Computed values

We ran GGA-PBE on KNbS3 (R3m, #160) and found that its conventional cell volume (hexagonal axes, 15 atoms) is 362.4 Å³ and its volume per atom is 24.16 Å³. We ran HSE06+D3 on CeH2P2O6 (P-3m1, #164) and found that its conventional cell volume (Z = 1) is 155.5 Å³. We ran r²SCAN on Lu2Au2In (P4/mbm, #127) and found that its cell volume is 221.1 Å³ and its number of atoms in the cell is 10. We ran GGA-PBEsol on Ta3Pt (Pm-3n, #223) and found that its unit cell volume is 135.5 Å³, its number of formula units Z is 2 and its volume per atom is 16.93 Å³. When Cu3RhF8 (C222, #21) is calculated with r²SCAN, the volume of the conventional unit cell (24 atoms) is 313.2 Å³ and the volume per atom is 13.05 Å³. We ran GGA-PBEsol on alpha-Sn2P2O7 (P2_1/c, #14) and found that its unit cell volume (Z = 2) is 332.8 Å³. When Sr2Ca2NiMnNb2O12 (Cc, #9) is calculated with r²SCAN, the cell volume (Z = 4) is 951.2 Å³. When SbBrF2 (I-4, #82) is calculated with r2SCAN+D4, the unit cell volume is 824.3 Å³, the number of formula units Z is 8 and the volume per atom is 25.76 Å³. We ran PET-OMat-S (machine-learned potential) on Ag4SrSb2 (R-3m, #166) and found that its unit-cell volume (hexagonal axes, Z = 3) is 503.4 Å³. When ZnCd2STe2 (C222) is calculated with PET-OMat-S (machine-learned potential), the conventional cell volume (12 atoms) is 326.6 Å³. We ran PET-OMat-S (machine-learned potential) on SnGe7 (Pmm2) and found that its unit-cell volume is 203.6 Å³ and its number of formula units Z is 1. When WSi2Ru (Fm-3m, #225) is calculated with GGA-PBEsol, the unit-cell volume (Z = 4) is 210.4 Å³.